First-principles data

Within r2SCAN+rVV10 and r2SCAN, TlTeF5 [Pnma, #62] is found to have a strongest IR peak position of 417 1/cm, an intensity of the strongest IR band of 464 km/mol, a total infrared absorption intensity of 2024 km/mol and a highest infrared-active longitudinal optical mode frequency of 598 1/cm. BiMoF6 [R-3, #148] was studied in r2SCAN+U and HSE06, where its strongest IR peak position equals 389 1/cm, its intensity of the strongest IR band equals 1462 km/mol, its total infrared absorption intensity equals 3419 km/mol and its highest infrared-active longitudinal optical mode frequency equals 567 1/cm. Within r²SCAN, KScF4 (potassium tetrafluoroscandate) [C2/m, #12] is found to have a strongest IR peak position of 486 1/cm, an intensity of the strongest IR band of 375 km/mol, a total infrared absorption intensity of 2062 km/mol and a highest infrared-active longitudinal optical mode frequency of 635 1/cm. CrZrF6 [I4/mmm] was studied in r2SCAN+U and HSE06, where its strongest IR peak position equals 515 1/cm, its intensity of the strongest IR band equals 1779 km/mol, its total infrared absorption intensity equals 3126 km/mol and its highest infrared-active longitudinal optical mode frequency equals 660 1/cm. AgZrO(PO4) [C2/c, #15] was studied in r²SCAN, where its strongest IR peak position equals 441 1/cm, its intensity of the strongest IR band equals 1825 km/mol, its total infrared absorption intensity equals 9017 km/mol and its highest infrared-active longitudinal optical mode frequency equals 1115 1/cm. Within r²SCAN, CuMg30AlO32 [P4/mmm, #123] is found to have a strongest IR peak position of 396 1/cm, an intensity of the strongest IR band of 7608 km/mol, a total infrared absorption intensity of 38664 km/mol and a highest infrared-active longitudinal optical mode frequency of 741 1/cm. Lu2CuB4O10 [P2_1/c, #14] was studied in r2SCAN and HSE06, where its strongest IR peak position equals 1122 1/cm, its intensity of the strongest IR band equals 3733 km/mol, its total infrared absorption intensity equals 15384 km/mol and its highest infrared-active longitudinal optical mode frequency equals 1303 1/cm. Cu2ZrSeS2 [C2/m, #12] was studied in r²SCAN, where its strongest IR peak position equals 274 1/cm, its intensity of the strongest IR band equals 370 km/mol, its total infrared absorption intensity equals 1454 km/mol and its highest infrared-active longitudinal optical mode frequency equals 373 1/cm. Within r2SCAN+rVV10 and r2SCAN, Ba4SbPO [I4mm, #107] is found to have a strongest IR peak position of 248 1/cm, an intensity of the strongest IR band of 1127 km/mol, a total infrared absorption intensity of 3991 km/mol and a highest infrared-active longitudinal optical mode frequency of 310 1/cm. Within r²SCAN, MgZrIrIn [F-43m, #216] is found to have a strongest IR peak position of 128 1/cm, an intensity of the strongest IR band of 1065 km/mol, a total infrared absorption intensity of 1430 km/mol and a highest infrared-active longitudinal optical mode frequency of 300 1/cm. Within r2SCAN+rVV10 and r2SCAN, MgAl2Te2Se2 [C2, #5] is found to have a strongest IR peak position of 295 1/cm, an intensity of the strongest IR band of 447 km/mol, a total infrared absorption intensity of 2247 km/mol and a highest infrared-active longitudinal optical mode frequency of 379 1/cm. Sb6O7(SO4)2 [Ccc2, #37] was studied in r²SCAN, where its strongest IR peak position equals 466 1/cm, its intensity of the strongest IR band equals 1818 km/mol, its total infrared absorption intensity equals 22212 km/mol and its highest infrared-active longitudinal optical mode frequency equals 1209 1/cm.